Calculated properties

| Compound | Space group | Theory | Remark | Result |
|---|---|---|---|---|
| Cd5Sn3Se8 | R-3m | LDA | - | conventional cell volume (hexagonal axes) 1123 Å³; number of formula units Z 3 |
| Ca2Pd | I4/mmm | SevenNet-0 (machine-learned potential) | - | conventional cell volume (Z = 2) 172.0 Å³ |
| Ta3GeSi5 | C2 | PBEsol | - | conventional cell volume 262.2 Å³; number of atoms in the cell 18; volume per atom 14.57 Å³ |
| hafnium digermanide | P6_222 | r²SCAN-L | - | conventional cell volume 159.7 Å³; number of atoms in the cell 9 |
| rubidium niobate | P4mm | r2SCAN | - | conventional cell volume 81.00 Å³; number of formula units Z 1 |
| MnAu | Pm-3m | LAK | not the ground state | conventional cell volume (2 atoms) 35.25 Å³; volume per atom 17.63 Å³ |
| BaAg3Al5 | Cmcm | revTPSS | - | conventional cell volume (36 atoms) 741.6 Å³ |
| Zn6S2Te3Se | P1 | PBEsol | - | conventional cell volume (12 atoms) 284.5 Å³ |
| NaCl-type lithium bromide | - | PBE+D3 | - | conventional cell volume (8 atoms) 160.3 Å³ |
| PtCu5 | P2/m | vdW-DF2 | - | conventional cell volume (Z = 1) 84.21 Å³ |
| Ag2MgBr4 | I-42m | r²SCAN+rVV10 | - | conventional cell volume (Z = 2) 418.5 Å³ |
| TaTiN2 | P-6 | PBEsol | - | conventional cell volume 130.1 Å³; number of formula units Z 3; volume per atom 10.84 Å³ |
| Hf3Se2 | I4/mmm | r²SCAN+rVV10 | - | conventional cell volume (Z = 2) 211.0 Å³ |
| L21 VCo2Al | - | PET-OMat-S (machine-learned potential) | - | conventional cell volume (16 atoms) 190.4 Å³; volume per atom 11.90 Å³ |
| SrNbO2Se | P4/mmm | LDA | - | conventional cell volume 83.38 Å³; number of atoms in the cell 5; volume per atom 16.68 Å³ |
| Cs2Li2RhO4 | Immm | PBEsol | - | conventional cell volume 281.7 Å³; number of formula units Z 2 |